Calculated properties

Formula; Space group; Theory; Result
AgMoAsO6; P-31c; DFT (r2SCAN); "conventional cell volume 222.8 Å³; number of formula units Z 2; volume per atom 12.38 Å³"
Ga2Al2P3As; P3m1; DFT (r2SCAN); "conventional cell volume 168.0 Å³; number of formula units Z 1; volume per atom 21.01 Å³"
Al2S3 (aluminium sulphide); R-3c; DFT (r2SCAN); conventional cell volume (hexagonal axes, Z = 6) 517.2 Å³
NbI2Br2; Cm; r2SCAN+rVV10; conventional cell volume (Z = 4) 654.8 Å³
Hf4AlN3; P63/mmc; PET-OMAD-S (machine-learned potential); "conventional cell volume (16 atoms) 214.6 Å³; volume per atom 13.41 Å³"
CuGaSe2 (copper gallium selenide); R-3m; DFT (r2SCAN); conventional cell volume (hexagonal axes, Z = 3) 272.7 Å³
Ba2ZrTiO6; P4/mmm; DFT (PBE); "conventional cell volume 142.0 Å³; number of atoms in the cell 10"
LuGa2AlO6; Cm; SevenNet-l3i5 (machine-learned potential); "conventional cell volume (Z = 2) 235.8 Å³; volume per atom 11.79 Å³"
LiAlS2 (lithium aluminum disulfide); I-42d; DFT (r2SCAN); "conventional cell volume 317.0 Å³; number of formula units Z 4; volume per atom 19.81 Å³"
Zr2Rh2In; P4/mbm; DFT (r2SCAN); "conventional cell volume 186.7 Å³; number of formula units Z 2"
Mo2Co3Cu; R-3m; SevenNet-l3i5 (machine-learned potential); conventional cell volume (hexagonal axes, 18 atoms) 220.7 Å³
B32 LiGa; -; optB86b-vdW; conventional cell volume (Z = 8) 239.7 Å³
HgTe (mercuric telluride); P63/mmc; DFT (PBE); "conventional cell volume 151.1 Å³; number of atoms in the cell 4"
ZrWN; Imma; hybrid DFT (HSE06); "conventional cell volume (12 atoms) 160.4 Å³; volume per atom 13.37 Å³"
PtAuF6; P-1; DFT (r2SCAN); "conventional cell volume 111.4 Å³; number of formula units Z 1"
CoNi; P4/mmm; MACE-MPA-0 (machine-learned potential); "conventional cell volume 65.54 Å³; number of atoms in the cell 6; volume per atom 10.92 Å³"